Calculated properties

| Formula | Symmetry | System | Theory | Remark | Result |
|---|---|---|---|---|---|
| monoclinic Sr<sub>2</sub>ZnSbP | P2<sub>1</sub>/m, no. 11 | substitutional manganese impurity at the zinc site, in the growth that favours it most | r²SCAN+rVV10 with HSE06 band edges | - | defect formation energy of the +2 charge state for E<sub>F</sub> at the valence band edge 1.61 eV; defect formation energy of the -1 charge state for E<sub>F</sub> at the valence band edge 1.58 eV |
| monoclinic C<sub>4</sub>H<sub>6</sub>N<sub>8</sub>S<sub>2</sub> | P2<sub>1</sub>/c, no. 14 | nitrogen-site vacancy, site 4e at 0.07 0.72 0.49, in equilibrium with the phases into which the crystal would decompose | r²SCAN+rVV10 with HSE06 band edges | further charges may be stable | defect formation energy of the +1 charge state for E<sub>F</sub> at the valence band edge 1.54 eV; defect formation energy of the 0 charge state for E<sub>F</sub> at the valence band edge 0.79 eV; defect formation energy of the -1 charge state for E<sub>F</sub> at the valence band edge 4.71 eV |
| LiBO2 | I-42d | Ge on B's site, in the growth that favours it most | r²SCAN with HSE06 band edges | further charges may be stable | defect formation energy of the +1 charge state for E<sub>F</sub> at the valence band edge -2.06 eV; defect formation energy of the 0 charge state for E<sub>F</sub> at the valence band edge 3.95 eV; defect formation energy of the -1 charge state for E<sub>F</sub> at the valence band edge 9.83 eV; defect formation energy of the -2 charge state for E<sub>F</sub> at the valence band edge 18.38 eV; defect formation energy of the -3 charge state for E<sub>F</sub> at the valence band edge 27.23 eV |
| Rb2AgAs3Se6 | P21/c | Sr on Ag's site, in the growth that favours it most | r²SCAN+rVV10 with HSE06 band edges | further charges may be stable | defect formation energy of the +1 charge state for E<sub>F</sub> at the valence band edge 0.48 eV; defect formation energy of the 0 charge state for E<sub>F</sub> at the valence band edge 1.81 eV; defect formation energy of the -1 charge state for E<sub>F</sub> at the valence band edge 3.12 eV |
| hexagonal ordered W<sub>0.5</sub>Mo<sub>0.5</sub>S<sub>2</sub> | P-6m2, no. 187 | substitutional rhenium impurity at the tungsten site, in the growth that favours it most | r²SCAN+rVV10 with HSE06 band edges | - | defect formation energy of the +1 charge state for E<sub>F</sub> at the valence band edge -0.01 eV; defect formation energy of the 0 charge state for E<sub>F</sub> at the valence band edge 1.08 eV; defect formation energy of the -1 charge state for E<sub>F</sub> at the valence band edge 2.75 eV |
| orthorhombic BaYCuTe<sub>3</sub> | Cmcm, no. 63 | substitutional nitrogen impurity at the tellurium site, site 4c at 0 0.93 0.25, in the growth that favours it most | r²SCAN+rVV10 with HSE06 band edges | - | defect formation energy of the 0 charge state for E<sub>F</sub> at the valence band edge 2.71 eV; defect formation energy of the -1 charge state for E<sub>F</sub> at the valence band edge 2.73 eV |
| monoclinic Mg<sub>5</sub>CdS<sub>6</sub> | C2/m, no. 12 | sulfur-site vacancy, site 8j at 0.24 0.17 0.25, in the growth that favours it most | r²SCAN with HSE06 band edges | further charges may be stable | defect formation energy of the +2 charge state for E<sub>F</sub> at the valence band edge -1.70 eV; defect formation energy of the +1 charge state for E<sub>F</sub> at the valence band edge 0.39 eV; defect formation energy of the 0 charge state for E<sub>F</sub> at the valence band edge 1.90 eV |
| inverse spinel Zn<sub>2</sub>SnO<sub>4</sub> | P4<sub>1</sub>22, no. 91 | substitutional lithium impurity at the zinc site, site 4a at 0 0.22 0, in the growth that favours it most | r²SCAN with HSE06 band edges | - | defect formation energy of the +1 charge state for E<sub>F</sub> at the valence band edge 1.53 eV; defect formation energy of the 0 charge state for E<sub>F</sub> at the valence band edge 1.73 eV; defect formation energy of the -1 charge state for E<sub>F</sub> at the valence band edge 2.61 eV |